Calculated properties

PBEsol run on Ta3W2Al5 [P4/mmm] finished: unit cell volume = 159.0 Å³, number of formula units Z = 1
r2SCAN run on CuGe2N3 [Cmc21] finished: conventional cell volume = 269.0 Å³, number of formula units Z = 4